Simulation summary

Calculations on monoclinic PdTiSe2 [C2/m, No. 12] with r2SCAN+rVV10 shifted to the HSE06 gap yield a refractive index at long wavelengths of 3.99, an electronic permittivity of 15.9, a refractive index at 589 nm of 3.49, a birefringence at long wavelengths of 0.932, a birefringence at 589 nm of 0.337 and an onset of direct absorption at 1 per μm of 1.19 eV. With r2SCAN shifted to the HSE06 gap, we obtain for Ag<sub>2</sub>HfTeO<sub>6</sub> [R3] a refractive index at long wavelengths of 2.03, an electronic permittivity of 4.11, a refractive index at 589 nm of 2.10, a birefringence at long wavelengths of 0.033, a birefringence at 589 nm of 0.040 and an onset of direct absorption at 1 per μm of 2.87 eV. With r2SCAN+rVV10 shifted to the HSE06 gap, we obtain for Cs3ScCl6 [C2/c] a refractive index at long wavelengths of 1.68, an electronic permittivity of 2.83, a refractive index at 589 nm of 1.71, a birefringence at long wavelengths of 0.006, a birefringence at 589 nm of 0.006 and a Abbe number of 41. With r2SCAN shifted to the HSE06 gap, we obtain for Sr<sub>2</sub>(NO<sub>3</sub>)(OH)<sub>3</sub> [P-62m] a refractive index at long wavelengths of 1.65, an electronic permittivity of 2.72, a refractive index at 589 nm of 1.67, a birefringence at long wavelengths of 0.129, a birefringence at 589 nm of 0.139 and a Abbe number of 51. With r2SCAN shifted to the HSE06 gap, we obtain for Na<sub>2</sub>Cu<sub>3</sub>Ge<sub>4</sub>O<sub>12</sub> [P-1] a refractive index at long wavelengths of 1.78, an electronic permittivity of 3.17, a refractive index at 589 nm of 1.81, a birefringence at long wavelengths of 0.127, a birefringence at 589 nm of 0.153 and a Abbe number of 31. Calculations on La2YCuS5 [Pnma] with r2SCAN shifted to the HSE06 gap yield a refractive index at long wavelengths of 2.63, an electronic permittivity of 6.94, a refractive index at 589 nm of 2.87, a birefringence at long wavelengths of 0.041, a birefringence at 589 nm of 0.059 and an onset of direct absorption at 1 per μm of 2.23 eV. Calculations on Ni5V2O8(OH)4 [C2/m] with r2SCAN+U shifted to the HSE06 gap yield a refractive index at long wavelengths of 2.05, an electronic permittivity of 4.22, a refractive index at 589 nm of 2.12, a birefringence at long wavelengths of 0.025, a birefringence at 589 nm of 0.028 and a Abbe number of 22. With r2SCAN+rVV10 shifted to the HSE06 gap, we obtain for LaAgGeTe3 [P21/m] a refractive index at long wavelengths of 3.62, an electronic permittivity of 13.1, a refractive index at 589 nm of 4.82, a birefringence at long wavelengths of 0.222, a birefringence at 589 nm of 0.569 and an onset of direct absorption at 1 per μm of 1.70 eV. With r2SCAN+rVV10 shifted to the HSE06 gap, we obtain for AgPb(BF<sub>4</sub>)F<sub>2</sub> [P1] a refractive index at long wavelengths of 1.59, an electronic permittivity of 2.52, a refractive index at 589 nm of 1.61, a birefringence at long wavelengths of 0.032, a birefringence at 589 nm of 0.036 and a Abbe number of 48. With r2SCAN shifted to the HSE06 gap, we obtain for Am(BH<sub>4</sub>)<sub>2</sub> [Fdd2] a refractive index at long wavelengths of 1.93, an electronic permittivity of 3.73, a refractive index at 589 nm of 2.25, a birefringence at long wavelengths of 0.070, a birefringence at 589 nm of 0.156 and an onset of direct absorption at 1 per μm of 2.09 eV. With r2SCAN+rVV10 shifted to the HSE06 gap, we obtain for CsYBe<sub>2</sub>Cl<sub>8</sub> [R-3] a refractive index at long wavelengths of 1.73, an electronic permittivity of 2.98, a refractive index at 589 nm of 1.75, a birefringence at long wavelengths of 0.004, a birefringence at 589 nm of 0.005 and a Abbe number of 45. Calculations on Tl<sub>3</sub>InBr<sub>4</sub> [I4/mmm] with r2SCAN+rVV10 shifted to the HSE06 gap yield a refractive index at long wavelengths of 2.27, an electronic permittivity of 5.15, a refractive index at 589 nm of 2.49, a birefringence at long wavelengths of 0.004, a birefringence at 589 nm of 0.009 and an onset of direct absorption at 1 per μm of 2.06 eV.